DFT results

With r²SCAN+rVV10, we obtain for the (01-12) face of rhombohedral cesium nonachlorodithallate(III) in R-3c, No. 167 (terminated by half a plane of CsCl over 2 Cl) an outward shift δz of outer Cl atoms with respect to mid-slab of -0.03 Å and an outward shift δz of outer Cs atoms with respect to mid-slab of -0.25 Å.

Calculations on the (10-1) surface of CsWCl6 in C2/c (ending in Cl over Cl and Cl) with r²SCAN+U+rVV10 yield an outward shift δz of outer Cl atoms with respect to mid-slab of 0.03 Å.

Calculations on the (001) surface of BaCoN3 in C2/m (ending in N over N and Ba) with r2SCAN yield an outward shift δz of outer N atoms with respect to mid-slab of 0.01 Å.

Calculations on the (001) surface of Ba5CrN5 in C2/m (ending in Ba over N) with r²SCAN+rVV10 yield an outward shift δz of outer Ba atoms with respect to mid-slab of -0.08 Å.

With r²SCAN+U, we obtain for the (001) face of tetragonal K2FeP2O7 in P-42_1m, No. 113 (terminated by 2 K over 2 O) an outward shift δz of outer K atoms with respect to mid-slab of -0.33 Å.

Calculations on the (0001) face of rhombohedral MgIrF6 in R-3, No. 148 (terminated by half a plane of Mg over 3 F) with r2SCAN yield an outward shift δz of outer Mg atoms with respect to mid-slab of -2.12 Å.

With r2SCAN, we obtain for the (112) surface of YNiAl4 in Cmcm (ending in Al over Ni) an outward shift δz of outer Al atoms with respect to mid-slab of -0.05 Å.

Calculations on the (110) face of B1 potassium hydride (terminated by half a plane of KH over KH) with r2SCAN yield an outward shift δz of outer K atoms with respect to mid-slab of -0.15 Å and an outward shift δz of outer H atoms with respect to mid-slab of -0.17 Å.

With r²SCAN+rVV10, we obtain for the (10-14) face of rhombohedral C18H6Ca3O12 in R-3, No. 148 (terminated by O (out of CaO) over HCO (out of H2C4O), half a plane of C4O2, HC3 (out of H2C4O), Ca (out of CaO) and 2 C) an outward shift δz of outer O atoms with respect to mid-slab of -0.53 Å.

Calculations on the (021) face of orthorhombic YSc4O in Cmcm, No. 63 (terminated by Y over Sc) with r2SCAN yield an outward shift δz of outer Y atoms with respect to mid-slab of 0.28 Å.

With r2SCAN, we obtain for the (100) face of orthorhombic HfFe2Si2 in Pbcm, No. 57 (terminated by Si over Fe) an outward shift δz of outer Si atoms with respect to mid-slab of 0.06 Å.

Calculations on the (101) surface of Al2SiO5 in Pnnm (ending in O over O and AlSi) with r2SCAN yield an outward shift δz of outer O atoms with respect to mid-slab of 0.07 Å.